DFT results

We ran derived from AMSET without the carriers' screening of phonons (r2SCAN's bands fitted to HSE06's, with spin-orbit coupling), and from the phonons' Boltzmann equation (r2SCAN) on orthorhombic In2CdGeN4 in Pmn2_1 (temperature: 300) and found that its peak p-type ZT at 300 K with the calculated lattice thermal conductivity is 0.0094.